First-principles data

Q: What does B3LYP give for orthorhombic MgZn₂S₃ (Cmc2₁)?
A: The unit-cell volume (Z = 4) is 517.4 Å³ and the volume per atom is 21.56 Å³.

Q: What does r2SCAN+U give for V3O7 (R3m)?
A: The unit-cell volume (hexagonal axes) is 3000 Å³ and the number of formula units Z is 9.

Task: estimate the PET-OMAD-S (machine-learned potential) result for Ba12Al2Zn (I4/m).
Answer: unit-cell volume (30 atoms) 1427 Å³

Task: estimate the PBEsol result for trigonal Cd₅MgS₅Se (P31m).
Answer: unit-cell volume (12 atoms) 298.6 Å³

Q: What does r2SCAN+rVV10 give for rock-salt SnSe (Fm-3m)?
A: The unit-cell volume is 214.2 Å³, the number of formula units Z is 4 and the volume per atom is 26.78 Å³.

Q: What does HSE06+D3(BJ) give for BiSbSe2Te (P21/m)?
A: The unit-cell volume is 280.7 Å³ and the number of atoms in the cell is 10.

Q: What does revM06 give for cubic Cs₂TlAlCl₆ (Fm3̄m)?
A: The unit-cell volume (Z = 4) is 1248 Å³.

Task: estimate the r2SCAN+rVV10 result for monoclinic LaVP₂ (C2/c).
Answer: unit-cell volume 3299 Å³ and number of formula units Z 40

Task: estimate the PBEsol result for orthorhombic RbKGaF₅ (Pmmm).
Answer: unit-cell volume 142.8 Å³ and number of atoms in the cell 8

Task: estimate the r2SCAN+D3 result for Na3NbS4 (I-43m).
Answer: unit-cell volume (16 atoms) 351.5 Å³

Task: estimate the r2SCAN result for Sc3MgC2 (P63/mmc).
Answer: unit-cell volume 214.0 Å³ and number of formula units Z 2

Task: estimate the PBEsol result for CdHg4Se3S2 (P1).
Answer: unit-cell volume 274.0 Å³ and number of atoms in the cell 10

Task: estimate the PET-OMat-S (machine-learned potential) result for Sr4SbNBr2 (P21/m).
Answer: unit-cell volume 516.3 Å³ and number of formula units Z 2

Task: estimate the r2SCAN+U result for BaPbCr2O5 (P21).
Answer: unit-cell volume 274.9 Å³ and number of formula units Z 2

Task: estimate the HSE06 result for orthorhombic Ir₂PdLi₃ (Cmmm).
Answer: unit-cell volume (12 atoms) 147.7 Å³

Task: estimate the MACE-MPA-0 (machine-learned potential) result for cubic NaBa₂ReO₆ (Fm3̄m).
Answer: unit-cell volume (Z = 4) 594.3 Å³ and volume per atom 14.86 Å³